When GdRuO4 [#2] (at 300 K) is calculated with DFT-r2SCAN, the median speed (heat carriers along the best direction) is 2.2 km/s and the median lifetime (heat carriers along the best direction) is 9.6 ps. When InSnTe [#166] (at 600 K) is calculated with r2SCAN+rVV10, the median speed (heat carriers along the worst direction) is 1.1 km/s and the median lifetime (heat carriers along the worst direction) is 58 ps. We ran DFT-r2SCAN on TaRu3 [#187] (at 300 K) and found that its median speed (heat carriers along the best direction) is 1.8 km/s and its median lifetime (heat carriers along the best direction) is 6.5 ps. When Y3InS6 [#58] (at 300 K) is calculated with DFT-r2SCAN, the median speed (heat carriers along the worst direction) is 1.8 km/s and the median lifetime (heat carriers along the worst direction) is 6.5 ps. We ran r2SCAN+rVV10 on K2CuNbSe4 [#70] (at 300 K) and found that its median speed (heat carriers along the worst direction) is 1.2 km/s and its median lifetime (heat carriers along the worst direction) is 11 ps. We ran DFT-r2SCAN on NaPr(SeO4)2 [#2] (at 300 K) and found that its median speed (heat carriers) is 2.2 km/s. When LaAu2(SO4)4 [C2/m] (at 300 K) is calculated with DFT-r2SCAN, the median speed (heat carriers along the worst direction) is 1.3 km/s and the median lifetime (heat carriers along the worst direction) is 9.3 ps. We ran DFT-r2SCAN on HP-KB3O5 [#15] (at 600 K) and found that its median speed (heat carriers along the best direction) is 2.4 km/s and its median lifetime (heat carriers along the best direction) is 0.64 ps. We ran DFT-r2SCAN on Ca2PtO4 [Cmmm] (at 300 K) and found that its median speed (heat carriers along the worst direction) is 2.2 km/s and its median lifetime (heat carriers along the worst direction) is 23 ps. When Sc2(TeO3)3 [P63/m] (at 300 K) is calculated with DFT-r2SCAN, the median speed (heat carriers along the best direction) is 1.6 km/s and the median lifetime (heat carriers along the best direction) is 6.9 ps. We ran r2SCAN+rVV10 on CrGeSe3 [#148] (at 600 K) and found that its median speed (heat carriers along the best direction) is 2.3 km/s and its median lifetime (heat carriers along the best direction) is 18 ps. We ran DFT-r2SCAN on RhSbS3 [#62] (at 600 K) and found that its median speed (heat carriers along the worst direction) is 1.5 km/s and its median lifetime (heat carriers along the worst direction) is 12 ps. We ran DFT-r2SCAN on Ba3P3N7 [P2/c] (at 300 K) and found that its median speed (heat carriers along the best direction) is 2.4 km/s and its median lifetime (heat carriers along the best direction) is 28 ps. When SrBiO2Br [Cmcm] (at 300 K) is calculated with DFT-r2SCAN, the median speed (heat carriers along the worst direction) is 1.3 km/s and the median lifetime (heat carriers along the worst direction) is 20 ps. When TiF4 [#15] (at 300 K) is calculated with r2SCAN+rVV10, the median speed (heat carriers along the best direction) is 1.9 km/s and the median lifetime (heat carriers along the best direction) is 2.0 ps. When CrPSe4 [#12] (at 600 K) is calculated with r2SCAN+rVV10, the median speed (heat carriers along the best direction) is 1.9 km/s and the median lifetime (heat carriers along the best direction) is 14 ps.